First-principles data

Compound; Space group; Functional; Result
tetragonal NbSn2; I4/mcm; r2SCAN+rVV10; unit-cell volume (12 atoms) 266.6 Å³
cubic Rh8CdZn7Sb8; Fm-3m; r2SCAN+rVV10; "unit-cell volume 1793 Å³; number of formula units Z 4; volume per atom 18.68 Å³"